Simulation summary

[r2SCAN] MnPd3Cu2 (P-3m1): nearest neighbours (Pd–Cu) = 2.58 Å, nearest neighbours (Mn–Pd) = 2.61 Å
[r²SCAN+U+rVV10] CsFe2SnBr8 (P1, #1): nearest neighbours (Fe–Br) = 2.34 Å, nearest neighbours (Sn–Br) = 2.80 Å, nearest neighbours (Cs–Br) = 3.78 Å
[r2SCAN] CmOCl (P4/nmm): nearest neighbours (Cm–O) = 2.32 Å, nearest neighbours (Cm–Cl) = 3.10 Å
[r2SCAN] BaAgAl3 (I4mm, #107): nearest neighbours (Ag–Al) = 2.69 Å, nearest neighbours (Al–Al) = 2.73 Å, nearest neighbours (Ba–Al) = 3.44 Å
[r2SCAN] SrPdIn (P-62m, #189): nearest neighbours (Pd–In) = 2.87 Å, nearest neighbours (Sr–Pd) = 3.18 Å
[r²SCAN+rVV10] La3AuS6 (P-1, #2): nearest neighbours (Au–S) = 2.36 Å, nearest neighbours (La–S) = 2.81 Å
[r2SCAN] Y7Pd3 (P6_3mc, #186): nearest neighbours (Y–Pd) = 2.85 Å
[r²SCAN+U] CaVF5 (C2/c): nearest neighbours (V–F) = 1.89 Å, nearest neighbours (Ca–F) = 2.21 Å
[r²SCAN+U] Li2CrCl4 (C2/c): nearest neighbours (Li–Cl) = 2.38 Å, nearest neighbours (Cr–Cl) = 2.41 Å
[r2SCAN] La2CoGa6 (Fm-3m, #225): nearest neighbours (Co–Ga) = 2.49 Å, nearest neighbours (La–Ga) = 3.15 Å
[r2SCAN] Na3Mg2RhO6 (C2/m, #12): nearest neighbours (Rh–O) = 1.95 Å, nearest neighbours (Mg–O) = 2.08 Å, nearest neighbours (Na–O) = 2.32 Å
[r²SCAN+rVV10] SrCa2Br6 (C2/m, #12): nearest neighbours (Ca–Br) = 2.89 Å, nearest neighbours (Sr–Br) = 3.02 Å
[r²SCAN+U] NaPb2PuBr8 (P-1, #2): nearest neighbours (Pu–Br) = 2.89 Å, nearest neighbours (Pb–Br) = 2.94 Å, nearest neighbours (Na–Br) = 2.99 Å
[r2SCAN] Ag3B6O10I (Pnma, #62): nearest neighbours (B–O) = 1.36 Å, nearest neighbours (Ag–O) = 2.36 Å, nearest neighbours (Ag–I) = 2.69 Å
[r2SCAN] Sr13Mg2 (P-1, #2): nearest neighbours (Sr–Mg) = 3.65 Å, nearest neighbours (Sr–Sr) = 3.84 Å
[r2SCAN] PbNb3S6 (P6_3/mcm, #193): nearest neighbours (Nb–S) = 2.48 Å, nearest neighbours (Pb–S) = 2.93 Å
[r²SCAN+rVV10] Cs3Li2I5 (Imm2, #44): nearest neighbours (Li–I) = 2.74 Å, nearest neighbours (Cs–I) = 3.83 Å
[r2SCAN] DyCu4Au (F-43m, #216): nearest neighbours (Cu–Cu) = 2.47 Å, nearest neighbours (Cu–Au) = 2.92 Å, nearest neighbours (Dy–Cu) = 2.92 Å
[r2SCAN] La5Y11O24 (P1): nearest neighbours (Y–O) = 2.25 Å, nearest neighbours (La–O) = 2.34 Å
[r2SCAN] Mg6CuIn3 (P2_1/m, #11): nearest neighbours (Cu–In) = 2.60 Å, nearest neighbours (Mg–Cu) = 2.65 Å, nearest neighbours (Mg–In) = 2.92 Å, nearest neighbours (Mg–Mg) = 3.01 Å
[r2SCAN] YSc2S3 (Immm, #71): nearest neighbours (Sc–S) = 2.62 Å, nearest neighbours (Y–S) = 2.67 Å
[r2SCAN] Na2GdIO6 (P2_1/c, #14): nearest neighbours (I–O) = 1.88 Å, nearest neighbours (Gd–O) = 2.26 Å, nearest neighbours (Na–O) = 2.38 Å
[r2SCAN] Mg6InGa (C2/m, #12): nearest neighbours (Mg–Ga) = 3.05 Å, nearest neighbours (Mg–Mg) = 3.05 Å, nearest neighbours (Mg–In) = 3.12 Å
[r2SCAN] Zr3Ru4Sn (R-3m, #166): nearest neighbours (Zr–Ru) = 2.77 Å, nearest neighbours (Ru–Sn) = 2.82 Å
[r²SCAN+rVV10] AgAuSb4 (P2/m, #10): nearest neighbours (Au–Sb) = 2.83 Å, nearest neighbours (Ag–Sb) = 2.89 Å
[r2SCAN] PmP3O9 (Cc, #9): nearest neighbours (P–O) = 1.48 Å, nearest neighbours (Pm–O) = 2.32 Å
[r2SCAN] BaRhIrP2 (I-4m2, #119): nearest neighbours (Ir–P) = 2.35 Å, nearest neighbours (Rh–P) = 2.35 Å, nearest neighbours (Ba–P) = 3.38 Å
[r2SCAN] Y2MgAu3Ga4 (P-4m2, #115): nearest neighbours (Au–Ga) = 2.48 Å, nearest neighbours (Mg–Ga) = 2.66 Å, nearest neighbours (Y–Ga) = 3.18 Å
[r2SCAN] Y2ZrCo (Pnma): nearest neighbours (Zr–Co) = 2.42 Å, nearest neighbours (Y–Co) = 2.80 Å
[r²SCAN+rVV10] C20H10BF2N3S4 (P-1, #2): nearest neighbours (C–H) = 1.08 Å, nearest neighbours (C–N) = 1.32 Å, nearest neighbours (B–F) = 1.37 Å, nearest neighbours (C–C) = 1.37 Å, nearest neighbours (C–S) = 1.72 Å
[r2SCAN] Sc6NbTe2 (P-62m): nearest neighbours (Sc–Nb) = 2.75 Å, nearest neighbours (Sc–Te) = 3.00 Å
[r2SCAN] La5Ru2Ga (I4/mcm, #140): nearest neighbours (La–Ru) = 2.86 Å, nearest neighbours (La–Ga) = 3.38 Å